Computed values

DFT (r2SCAN) gives Rh2CoSi (Fm-3m) a unit cell volume of 201.6 Å³ and a number of atoms in the cell of 16.
DFT (r2SCAN) predicts that TaTiW6 (Cmmm) has a unit cell volume (Z = 2) of 256.6 Å³.
DFT (PBEsol) predicts that CaZn2Sn2 (Fmmm, orthorhombic) (remark: doubtful: it relaxed to a cell whose proportions differ from the given one's by over 8%) has a unit cell volume (Z = 4) of 456.7 Å³.
SCAN predicts that TiRuAl5 (P4/mmm, tetragonal) has a unit cell volume (Z = 1) of 111.0 Å³ and a volume per atom of 15.86 Å³.
r2SCAN+rVV10 gives Zr2CoNiBi2 (P-4m2, tetragonal) a unit cell volume (6 atoms) of 118.5 Å³ and a volume per atom of 19.75 Å³.
r2SCAN+rVV10 predicts that Ag2CdSiTeSe3 (Cm, monoclinic) has a unit cell volume (16 atoms) of 424.6 Å³.
vdW-DF2 predicts that CuBS2 (I-42d) has a unit cell volume (Z = 4) of 245.3 Å³ and a volume per atom of 15.33 Å³.
r2SCAN+rVV10 gives Hg7Cd8WSe8S8 (P1) a unit cell volume (Z = 1) of 861.4 Å³.
r2SCAN+U predicts that orthorhombic perovskite potassium trifluoromanganate (Pnma, orthorhombic) has a unit cell volume (20 atoms) of 293.0 Å³.
DFT (r2SCAN) gives HoFe2Al (Pmma) a unit cell volume (Z = 2) of 136.0 Å³.
DFT (PBEsol) predicts that Hf2Rh6C (Fm-3m) has a unit cell volume of 497.0 Å³ and a number of atoms in the cell of 36.
TPSS predicts that BaSrHfTiO6 (Pmm2, orthorhombic) has a unit cell volume (10 atoms) of 134.7 Å³.